Simulation summary

orthorhombic Pt5Al (Cmmm, no. 65)
functional: r2SCAN
n(Pt 5d) per atom summed over filled states: 9.0
centroid of the occupied Pt 5d PDOS (EF = 0): -3.59 eV
n(Al 3p) per atom summed over filled states: 2.1
centroid of the occupied Al 3p PDOS (EF = 0): -5.15 eV

rhombohedral BaAu9Sb2 (R-3m, no. 166)
functional: r2SCAN
n(Ba 5p) per atom summed over filled states: 6.0
centroid of the occupied Ba 5p PDOS (EF = 0): -13.92 eV
n(Au 5d) per atom summed over filled states: 9.7
centroid of the occupied Au 5d PDOS (EF = 0): -4.44 eV
n(Sb 5s) per atom summed over filled states: 1.9
centroid of the occupied Sb 5s PDOS (EF = 0): -9.17 eV

hexagonal Hf6NiSb2 (P-62m, no. 189)
functional: r2SCAN
n(Sb 5p) per atom summed over filled states: 3.6
centroid of the occupied Sb 5p PDOS (EF = 0): -3.97 eV

Ag2AuGeSe4 (I-4)
functional: r2SCAN+rVV10
n(Ge 4p) per atom summed over filled states: 2.2
n(Se 4p) per atom summed over filled states: 4.6
centroid of the occupied Se 4p PDOS (EF = 0): -3.20 eV

orthorhombic Sr3Al2P4 (Pnnm, no. 58)
functional: r2SCAN+rVV10
n(Al 3p) per atom summed over filled states: 1.8
n(P 3p) per atom summed over filled states: 4.5
phosphorus 3p band centre (filled states only, valence band top at zero): -2.00 eV

orthorhombic Sr2GeTe4 (Ama2, no. 40)
functional: r2SCAN+rVV10
n(Ge 4s) per atom summed over filled states: 1.4
germanium 4s band centre (filled states only, valence band top at zero): -8.95 eV
n(Ge 4p) per atom summed over filled states: 2.5
n(Te 5s) per atom summed over filled states: 1.8
tellurium 5s band centre (filled states only, valence band top at zero): -10.24 eV
n(Te 5p) per atom summed over filled states: 4.8

triclinic Sr5Ca3Mn5Ti3O24 (P1, no. 1)
functional: r2SCAN+U
n(Mn 3d) per atom summed over filled states: 4.8
manganese 3d band centre (filled states only, valence band top at zero): -4.13 eV
n(Ti 3d) per atom summed over filled states: 1.9
titanium 3d band centre (filled states only, valence band top at zero): -3.30 eV
n(O 2p) per atom summed over filled states: 5.1
oxygen 2p band centre (filled states only, valence band top at zero): -2.29 eV

orthorhombic Sc3ZrNi2 (Pmc21, no. 26)
functional: r2SCAN
n(Sc 3d) per atom summed over filled states: 1.9
centroid of the occupied Sc 3d PDOS (EF = 0): -1.52 eV
n(Zr 4d) per atom summed over filled states: 3.2
centroid of the occupied Zr 4d PDOS (EF = 0): -1.75 eV
n(Ni 3d) per atom summed over filled states: 8.8
centroid of the occupied Ni 3d PDOS (EF = 0): -2.22 eV